Simulation summary

AgCuSnTe₃ (silver copper tin telluride) [P2₁/m, monoclinic] by r²SCAN+rVV10 => distance to the convex hull 84 meV per atom, cohesive energy 3.13 eV/atom, total density of states (TDOS) at EF 0.46 per eV per atom, unenhanced Sommerfeld coefficient γ 6.54 mJ/(mol K²), ρ 7.15 g/cc, ΔHf (incl. SOC) -0.078 eV/atom
intermetallic VMn₂Al [Fm3̄m, cubic] by PBEsol+DMFT => linear specific heat coefficient γ 38.100 mJ/(mol K²)
Gd₃Cu₃Sb₄ (gadolinium copper antimonide) [I4̄3d, cubic] by r²SCAN => isochoric molar heat capacity at 50 K 105 J/(mol K), isochoric molar heat capacity at 100 K 191 J/(mol K), isochoric molar heat capacity at 200 K 232 J/(mol K), isochoric molar heat capacity at 298 K 242 J/(mol K), isochoric molar heat capacity at 600 K 247 J/(mol K), isochoric molar heat capacity at 1000 K 249 J/(mol K)
La4Ir2S [C2/m] by r²SCAN => distance to the convex hull 95 meV per atom, cohesive energy 5.84 eV/atom, total density of states (TDOS) at EF 0.59 per eV per atom, unenhanced Sommerfeld coefficient γ 9.73 mJ/(mol K²), ρ 7.51 g/cc, ΔHf (incl. SOC) -1.105 eV/atom
MnNb₂Te₄ (manganese niobium telluride) [C2/m, monoclinic] by r²SCAN => distance to the convex hull 21 meV per atom, cohesive energy 4.15 eV/atom, total density of states (TDOS) at EF 0.34 per eV per atom, unenhanced Sommerfeld coefficient γ 5.67 mJ/(mol K²), ρ 7.13 g/cc, ΔHf (incl. SOC) -0.543 eV/atom
B₂O₃-doped SiO₂ glass (13 mol% B₂O₃) by r²SCAN+rVV10 (remark: a learned potential made the glass) => vibrational entropy (300 K) 1.67 k_B per atom, zero-point vibrational energy 110 meV per atom
Y₄SnBiSe₂ (yttrium tin bismuth selenide) [P2/m, monoclinic] by r²SCAN+rVV10 => distance to the convex hull 36 meV per atom, cohesive energy 5.13 eV/atom, total density of states (TDOS) at EF 0.26 per eV per atom, unenhanced Sommerfeld coefficient γ 4.88 mJ/(mol K²), ρ 6.42 g/cc, ΔHf (incl. SOC) -1.527 eV/atom
intermetallic LaFe₄Al₈ [I4/mmm, tetragonal] by r²SCAN => distance to the convex hull 0.0 meV per atom, cohesive energy 4.28 eV/atom, total density of states (TDOS) at EF 0.49 per eV per atom, unenhanced Sommerfeld coefficient γ 14.9 mJ/(mol K²), ρ 4.83 g/cc
SiSSe [I2₁2₁2₁, orthorhombic] by GGA-PBEsol => lowest q = 0 optical phonon frequency ν_opt (minus sign if imaginary) 65.98 cm⁻¹, αV/3 (300 K) 11.23 10⁻⁶/K, Gruneisen gamma at room temperature 0.521, constant-pressure heat capacity at room temperature 64.50 J/(mol K), 298.15 K entropy 85.38 J/(mol K)
intermetallic Ti₈Bi₉ [P4/nmm, tetragonal] by r²SCAN => distance to the convex hull 0.0 meV per atom, cohesive energy 3.64 eV/atom, total density of states (TDOS) at EF 0.54 per eV per atom, unenhanced Sommerfeld coefficient γ 21.8 mJ/(mol K²), ρ 9.55 g/cc, ΔHf (incl. SOC) -0.192 eV/atom
TaPd2P2 [P-3m1] by PBEsol+DMFT => linear specific heat coefficient γ 5.050 mJ/(mol K²)
intermetallic Ho₆MnBi₂ [P6̄2m, hexagonal] by r²SCAN+rVV10 => distance to the convex hull 0.0 meV per atom, total density of states (TDOS) at EF 0.35 per eV per atom, unenhanced Sommerfeld coefficient γ 7.38 mJ/(mol K²), ρ 9.74 g/cc, net magnetic moment excluding 4f moments 1.1 μB per formula unit, ΔHf (incl. SOC) -0.557 eV/atom
intermetallic Mg₃Al [Imm2, orthorhombic] by r²SCAN => distance to the convex hull 45 meV per atom, cohesive energy 2.15 eV/atom, total density of states (TDOS) at EF 0.39 per eV per atom, unenhanced Sommerfeld coefficient γ 3.64 mJ/(mol K²), ρ 2.01 g/cc
Ni₂IrGe (nickel iridium germanide) [P4/mmm, tetragonal] by r²SCAN => distance to the convex hull 42 meV per atom, cohesive energy 5.25 eV/atom, total density of states (TDOS) at EF 0.42 per eV per atom, unenhanced Sommerfeld coefficient γ 3.96 mJ/(mol K²), ρ 12.92 g/cc, ΔHf (incl. SOC) -0.172 eV/atom
BiMnSbO6 [P42nm] by r²SCAN+U => distance to the convex hull 158 meV per atom, total density of states (TDOS) at EF 0.16 per eV per atom, unenhanced Sommerfeld coefficient γ 3.33 mJ/(mol K²), ρ 7.17 g/cc, ΔHf (incl. SOC) -1.478 eV/atom
AlGaN₂ (aluminum gallium nitride) [Pmc2₁, orthorhombic] by r²SCAN => lowest q = 0 optical phonon frequency ν_opt (minus sign if imaginary) 136.7 cm⁻¹, αV/3 (300 K) 3.197 10⁻⁶/K, Gruneisen gamma at room temperature 0.797, constant-pressure heat capacity at room temperature 64.92 J/(mol K), 298.15 K entropy 51.40 J/(mol K)
intermetallic La₅NiAu₂ [Pbam, orthorhombic] by r²SCAN => distance to the convex hull 13 meV per atom, cohesive energy 4.42 eV/atom, total density of states (TDOS) at EF 1.18 per eV per atom, unenhanced Sommerfeld coefficient γ 22.16 mJ/(mol K²), ρ 8.10 g/cc, ΔHf (incl. SOC) -0.547 eV/atom
Ca₅Al₆O₁₄ (calcium aluminum oxide) [Cmc2₁, orthorhombic] by r²SCAN, harmonic, at constant volume => harmonic phonon specific heat Cph at 298 K using the r2SCAN functional 440 J/(mol K)
intermetallic CaRh₂TlSn [I4mm, tetragonal], under an applied pressure of 5 GPa by PBEsol+DMFT => linear specific heat coefficient γ 4.930 mJ/(mol K²)
KCu₂FeCl₆ (potassium copper iron chloride) [P1̄, triclinic] by r²SCAN+U+rVV10 => distance to the convex hull 34 meV per atom, total density of states (TDOS) at EF 0.11 per eV per atom, unenhanced Sommerfeld coefficient γ 2.5 mJ/(mol K²), ρ 3.26 g/cc
La₂O₃/SiO₂-doped HfO₂ glass (10.5 mol% La₂O₃ and 5.5 mol% SiO₂) by r²SCAN+rVV10 (remark: a learned potential made the glass) => vibrational entropy (300 K) 2.53 k_B per atom, zero-point vibrational energy 66.5 meV per atom
Ag2Au6Sn [C2/m] by r²SCAN => distance to the convex hull 44 meV per atom, cohesive energy 3.32 eV/atom, total density of states (TDOS) at EF 0.28 per eV per atom, unenhanced Sommerfeld coefficient γ 6.03 mJ/(mol K²), ρ 15.45 g/cc, ΔHf (incl. SOC) -0.027 eV/atom
Rb₂CoF₄ (rubidium cobalt fluoride) [I4/mmm, tetragonal] by r²SCAN+U => isochoric molar heat capacity at 50 K 46.9 J/(mol K), isochoric molar heat capacity at 100 K 100.8 J/(mol K), isochoric molar heat capacity at 200 K 144.9 J/(mol K), isochoric molar heat capacity at 298 K 159.6 J/(mol K), isochoric molar heat capacity at 600 K 170.8 J/(mol K), isochoric molar heat capacity at 1000 K 172.9 J/(mol K)
intermetallic Sr₂MgAg₂ [P4/mbm, tetragonal] by r²SCAN => distance to the convex hull 30 meV per atom, cohesive energy 2.43 eV/atom, total density of states (TDOS) at EF 0.63 per eV per atom, unenhanced Sommerfeld coefficient γ 7.40 mJ/(mol K²), ρ 4.63 g/cc